Simulation summary

formula  space group  case  theory  remark  result
Zn3Y2Ba  P4/mmm  neutral zinc monovacancy, Zn-rich environment, lattice site 2h, frac. coords 0.5 0.5 0.21  r²SCAN  -  formation energy 0.94 eV
Zr2MgAg2F14  C2/m  -  r²SCAN  -  bulk modulus 77 GPa
fcc Cu(110) with a NiAs-type RhTe(10-10) overlayer  -  -  r²SCAN+rVV10  -  work of separation 1.68 J/m²; shortest distance across 2.41 Å; contact potential 0.247 eV
Sb4SSe5  C2/m  -  r²SCAN  -  density of states within about 0.2 eV of the Fermi level 0.090 states/eV per atom
HfGaLiCl6  P-31c  -  r²SCAN+rVV10  -  energy above hull 37 meV/atom; cohesive energy 4.00 eV/atom; density 3.39 g/cm³; formation energy with spin-orbit coupling -1.864 eV/atom
MnCoCs2S4  Fddd  -  r²SCAN+rVV10  -  energy above hull 5 meV/atom; cohesive energy 3.85 eV/atom; density 3.74 g/cm³
film of Pt7Cu on ZnO(000-1)  -  -  r²SCAN with HSE06 band edges  this method failed its lab check  electron barrier 0.46 eV; hole barrier 2.04 eV
NbAgAu2  P4/mmm  -  r²SCAN  metallic, and in good metals electrons carry most of the heat  electronic thermal conductivity by Wiedemann Franz at 300 K 49 W/(m K); bulk over shear modulus 3.53; longitudinal sound speed 3.80 km/s; transverse sound speed 1.72 km/s; mean sound speed 1.94 km/s; Debye temperature 223 K; minimum lattice thermal conductivity 0.60 W/(m K)